Simulation summary

[GGA-PBE] AlNi6Ru (space group P4/mmm): cell volume = 92.66 Å³, number of formula units Z = 1, volume per atom = 11.58 Å³
[r2SCAN meta-GGA] Ba2Pt3 (space group R-3m): cell volume (hexagonal axes, 15 atoms) = 426.0 Å³, volume per atom = 28.40 Å³
[r2SCAN meta-GGA] SrNaP (space group F-43m): cell volume (12 atoms) = 348.6 Å³
[r2SCAN meta-GGA] SrHf4As6O24 (space group R-3): cell volume (hexagonal axes) = 1656 Å³, number of atoms in the cell = 105
[HSE06+D3] C7H9N (space group Fdd2): cell volume (136 atoms) = 1244 Å³, volume per atom = 9.145 Å³
[r2SCAN meta-GGA] CsH4F5 (space group Fdd2): cell volume = 1092 Å³, number of formula units Z = 8
[r2SCAN meta-GGA] Ba2(O2)(OH)2 (space group C2/m): cell volume = 246.9 Å³, number of atoms in the cell = 16
[r2SCAN meta-GGA] ZnRu4Ti3 (space group R-3m): cell volume (hexagonal axes) = 338.0 Å³, number of atoms in the cell = 24
[r2SCAN+rVV10] Ga31MnSb24As8 (space group Cm): cell volume = 3442 Å³, number of atoms in the cell = 128
[HSE06 hybrid DFT] Zn2Cu2MgSr (space group P-3m1): cell volume (Z = 1) = 121.0 Å³
[AM05] GaPdO2 (space group P63/mmc): cell volume (Z = 2) = 89.90 Å³
[r2SCAN meta-GGA] SnSrN2O8 (space group C2/m): cell volume = 281.3 Å³, number of formula units Z = 2
[r2SCAN meta-GGA] Cs2SiCl4 (space group Cm): cell volume (14 atoms) = 497.6 Å³
[r2SCAN meta-GGA] Y7AmB16 (space group P6/mmm): cell volume (24 atoms) = 293.0 Å³, volume per atom = 12.21 Å³
[GGA-PBEsol] CrWN2 (space group R3): cell volume (hexagonal axes, 36 atoms) = 323.6 Å³, volume per atom = 8.989 Å³
[DFT-LDA] GaInN2 (space group P3m1): cell volume = 52.25 Å³, number of formula units Z = 1
[GGA-PBE] NbPb2LaO6 (space group Pmm2): cell volume (Z = 1) = 183.5 Å³
[r2SCAN+rVV10] ZrCu4S4 (space group I-42m): cell volume (18 atoms) = 325.8 Å³
[PET-OMat-S (machine-learned potential)] Ta5ZrC6 (space group P-3m1): cell volume (12 atoms) = 137.8 Å³
[SCAN] IrTi (space group Pmma): cell volume (Z = 6) = 174.1 Å³
[r2SCAN meta-GGA] LiGe3SbTe5 (space group R3m): cell volume (hexagonal axes) = 845.1 Å³, number of atoms in the cell = 30, volume per atom = 28.17 Å³
[HSE06 hybrid DFT] VRbOBrCl3 (space group P1): cell volume = 213.6 Å³, number of atoms in the cell = 7
[r2SCAN+rVV10] C4H17N8O4PS2 (space group P-1): cell volume (Z = 2) = 659.5 Å³
[HSE06 hybrid DFT] hexagonal TaB2: cell volume (Z = 1) = 27.21 Å³